Computed values

When Ti2Pd3In2 (R-3m) is calculated with r²SCAN, the resistivity times mean free path along worst axis is 39.4 ×10⁻¹⁶ Ω m². We ran r²SCAN on La4Sn2N (P21/m) and found that its resistivity times mean free path along worst axis is 241 ×10⁻¹⁶ Ω m² and its spin polarisation of current is -4 %. We ran r²SCAN on BaYAuSi3 (Fmmm) and found that its resistivity times mean free path along worst axis is 41.3 ×10⁻¹⁶ Ω m². When FeCo2Ir9 (P4/mmm) is calculated with r²SCAN, the resistivity times mean free path along worst axis is 13.1 ×10⁻¹⁶ Ω m².